Simulation summary

Ti6Sn2Sb (#189), 119Sn Mössbauer parameters; DFT-r2SCAN; δ(Sn) relative to CaSnO3 or SnO2 1.71 mm/s; quadrupolar splitting for Sn -1.11 mm/s; main component V_zz of the EFG tensor at Sn 13.4 ×10²¹ V/m²; (V_xx − V_yy)/V_zz at the Sn site 0.00
ZrNb7 (#166); DFT-r2SCAN; mass density 8.29 g/cc; energy above the convex hull of competing phases 46 meV atom⁻¹; cohesive energy per atom 6.29 eV atom⁻¹; total density of states (TDOS) at E_F 1.56 per eV per atom